Simulation summary

Formula, Space group, Method, Computed band gap [eV]
Nb5AlSn2, I4/mcm, r²SCAN, 0.0